## AuCd₂CuS₄ (#65)
DFT (r2SCAN) results
conventional cell volume: 308.8 Å³
number of formula units Z: 2

## tungsten(III) fluoride (#62)
r2SCAN+U+rVV10 results
conventional cell volume (16 atoms): 225.6 Å³

## Au₄Ag₂Ra (#15)
DFT (r2SCAN) results
conventional cell volume (140 atoms): 3188 Å³

## YMoO3 (Pnma)
r2SCAN+U+rVV10 results
conventional cell volume: 245.2 Å³
number of formula units Z: 4

## Pu₂BaO₄ (#227)
DFT (r2SCAN) results
conventional cell volume (Z = 8): 1077 Å³

## KHgAuSe2 (P2/c)
r2SCAN+rVV10 results
conventional cell volume: 282.1 Å³
number of formula units Z: 2

## GaAl₄P₃Se₃ (#25)
hybrid DFT (HSE06) results
conventional cell volume (11 atoms): 247.6 Å³

## Mg7CuZn16As16 (C2/m)
B3LYP results
conventional cell volume (Z = 2): 1602 Å³